## In2Ga4O9 [P-3c1]
phonons at Γ and the response to a field (r²SCAN) results
static dielectric constant ε_s (AMSET input): 14.6
effective POP energy: 73 meV

## La2InAl2 [P4/mbm]
r²SCAN results
real part of the dielectric function at 633 nm: -5.5
imaginary permittivity ε″ at 633 nm: 27

## ScAl5N4 [P3m1]
r²SCAN results
formation enthalpy: -1.24 eV per atom

## chalcopyrite CuGaS2, r2SCAN-optimized structure
LC-ωPBE results
calculated band gap: 7.01 eV
experiment: band gap = 2.49 eV (chalcopyrite, direct)

## P63mc CdBr2(0001) [4H polytype] on C2/m MnPS3(001)
r²SCAN+rVV10 results
work of interfacial separation: 0.201 J/m2
minimum atom–atom distance between film and substrate: 3.54 Å
interface dipole: -0.0202 eV

## La2MgNbO6 [P21/c]
r²SCAN results
magnetic transition temperature from mean-field theory (MFT): 5.4 K
Weiss temperature θ_W: 5.3 K

## indium phosphide (100) (F-43m) with a Ba4Sb2O (001) (I4/mmm) overlayer
r²SCAN+rVV10 results
work of interfacial separation: 0.89 J/m2
minimum atom–atom distance between film and substrate: 2.80 Å
interface dipole: -0.96 eV

## wurtzite BeO, B-B pair (B(Be)–B(Be))
HSE results
association energy ((B(Be)–B(Be))^2+ formed from B(Be)^1+ + B(Be)^1+, positive = bound): -0.80 eV
association energy ((B(Be)–B(Be))^0 formed from B(Be)^1- + B(Be)^1+, positive = bound): 1.90 eV
association energy ((B(Be)–B(Be))^1- formed from B(Be)^1- + B(Be)^0, positive = bound): 2.50 eV
association energy ((B(Be)–B(Be))^2- formed from B(Be)^1- + B(Be)^1-, positive = bound): 1.45 eV

## AlTaO4 [C2/m]
HSE results
calculated band gap: 5.74 eV

## CaLa2TiO6 [R-3]
r²SCAN results
minimum Ti–O interatomic distance: 1.97 Å
minimum Ca–O interatomic distance: 2.28 Å
minimum La–O interatomic distance: 2.37 Å

## NbVN2 [P63/mmc]
PBEsol+DMFT at 600 K with a fixed double counting results
share of the density of states projected onto magnetic ions at the poorer gap edge in dynamical mean-field theory (0 if there is no gap or a wide band sets it): 0.00 %

## hcp Al, uniaxially strained by +0.8% along [0001]
vdW-DF3-opt1 results
calculated band gap: 0.00 eV
experiment: unstrained Al (phase not stated): band gap = 0 eV (a metal, no gap)

## InSnO2 [R-3m]
GGA-PBEsol results
lowest ω_opt(Γ) (< 0 if imaginary): 46.24 1/cm

## ilmenite-type ZnGeO3, hole carriers
r²SCAN + SOC results
peak thermoelectric power factor per relaxation time at 300 K: 39 ×10¹⁰ W/(m K² s)
peak thermoelectric power factor per relaxation time at 600 K: 55 ×10¹⁰ W/(m K² s)
peak thermoelectric power factor per relaxation time at 900 K: 59 ×10¹⁰ W/(m K² s)

## B1 PbS, uniaxially strained by +3% along [110], zero transverse strain
r²SCAN+rVV10 results
lowest ω_opt(Γ) (< 0 if imaginary): -41.00 1/cm

## brannerite-type MnV2O6 [C2/m]
PBEsol+U results
remark: without LO-TO splitting
highest Γ-point phonon frequency: 858 1/cm

## Sr4RhZn3 [Pmm2]
r²SCAN results
strontium 4d density of states at the Fermi energy per eV per strontium atom: 0.66
rhodium 4d density of states at the Fermi energy per eV per rhodium atom: 0.32
zinc 3d density of states at the Fermi energy per eV per zinc atom: 0.007

## BaSrIn [F-43m]
PET-MAD-S 1.6 (machine-learned potential) results
formation enthalpy: -0.37 eV per atom

## AgMgTe2 [Amm2]
r²SCAN+rVV10 results
interband contribution to ε_2 at 3 eV: 2.5
interband contribution to ε_2 at 5 eV: 11

## MgCoSiO4 olivine
HSE results
largest sphere-integrated Co moment magnitude: 2.63 μB

## amorphous W30Ni25P25Ta20
r²SCAN results
remark: a learned potential made the glass
density: 13.3 g/cm^3

## YRuO4 [P21/c]
r²SCAN, Reuss's bound at 300 K results
Reuss bulk modulus K_R at 300 K (r2SCAN): 161.3 GPa

## La2In8Ga [P4/mmm]
r²SCAN results
volume per atom: 26.7 Å3/atom

## LaYPtAu [Amm2]
r²SCAN results
ratio of absorption cross-section to particle volume for a small sphere suspended in water at wavelengths of 400 to 700 nm: 22 μm²/μm³
ratio of absorption cross-section to particle volume for a small sphere suspended in water at wavelengths of 700 to 1350 nm: 7.3 μm²/μm³

## Y2RuAg [P4/mmm]
r²SCAN results
remark: metallic, and in good metals electrons carry most of the heat
bulk modulus divided by modulus of rigidity: 2.39
compressional wave velocity: 4.27 km/s
shear-wave speed c_s: 2.21 km/s
average elastic wave velocity v_m: 2.47 km/s
Debye temperature: 264 K
minimum lattice thermal conductivity κ_min: 0.62 W m-1 K-1

## La3YGe2C [Immm]
r²SCAN results
real part of the dielectric function at 633 nm: 5.9
imaginary permittivity ε″ at 633 nm: 13

## YAgTe2 [P-421m]
r²SCAN results
ε_elec from r2SCAN: 9.56

## SrAgSi3 [I4mm]
PET-MAD-S 1.6 (machine-learned potential) results
lowest ω_opt(Γ) (< 0 if imaginary): 95.93 1/cm

## BaBiSbO6 [P-31c]
r²SCAN results
valence-band hole effective mass within the ab plane: 8.2 m_0
m*_h,∥c: 4.1 m_0

## amorphous Ge37Sb22Te41
r²SCAN+rVV10 results
remark: a learned potential made the glass
density: 5.681 g/cm^3
Young's modulus E: 30.367 GPa
⟨CN⟩: 3.060
average bond length: 2.722 Å
formation energy per atom (E_form): 0.075 eV per atom

## CaLaY2Fe [P4/mmm]
r²SCAN results
DOS at the Fermi level: 0.73 per eV per atom

## Bi2Te2Se0.867S0.133 [R-3m], random-alloy phase
HSE results
calculated bowing constant of the band gap: 0.15 eV